Calculated properties

BiScO3 [R3c], holes by HSE06 + SOC => Seebeck coefficient S at T = 900 K and doping concentration 1e+18 cm⁻³ 871 μV/K, Seebeck coefficient S at T = 900 K and doping concentration 1e+19 cm⁻³ 672 μV/K, Seebeck coefficient S at T = 900 K and doping concentration 1e+20 cm⁻³ 474 μV/K, Seebeck coefficient S at T = 900 K and doping concentration 1e+21 cm⁻³ 275 μV/K